{"compound": "Mn5O8", "space_group": "C2/m", "method": "r2SCANh", "theoretical direct gap Eg^dir [eV]": 2.13, "mass density [g/cm^3]": 4.99, "energy above the lowest-energy combination of other phases [meV per atom]": 3, "experimental value": "density 4.85 g/cm³ (monoclinic, 293 K)"}
{"compound": "orthorhombic CsCuHfSe2S", "space_group": "No. 63", "method": "DFT-HSE06", "theoretical direct gap Eg^dir [eV]": 1.35, "bandgap calculated with spin–orbit coupling (SOC) [eV]": 1.32, "theoretical min. direct gap (incl. SOC) [eV]": 1.32}
{"compound": "Ca3Cr2Si3O12", "space_group": "Ia-3d", "method": "B3LYP", "theoretical direct gap Eg^dir [eV]": 5.43}
{"compound": "monoclinic Zn3PI2Br", "space_group": "No. 6", "method": "DFT-HSE06", "theoretical direct gap Eg^dir [eV]": 2.75, "bandgap calculated with spin–orbit coupling (SOC) [eV]": 2.66, "theoretical min. direct gap (incl. SOC) [eV]": 2.66}